{"formula": "Sc4Sb3", "sg": "I-43d", "xc": "r²SCAN", "average volume per atom [Å3/atom]": 23.6}
{"formula": "Rb3(B12H12)At", "sg": "R-3m", "xc": "r²SCAN", "energy offset between the first and second valence bands [eV]": 0.00}
{"formula": "gamma-CuCl(1 1 0)", "case": "half a plane of CuCl termination above CuCl", "xc": "r²SCAN", "surface energy σ [J m⁻²]": 0.12}
{"formula": "ErS2", "sg": "P21/c", "xc": "r²SCAN", "frequency ω of the strongest infrared-active mode [1/cm]": 205, "IR intensity of the most intense mode [km/mol]": 297, "summed IR intensity ΣI_IR [km/mol]": 1203, "ωLO,max [1/cm]": 314}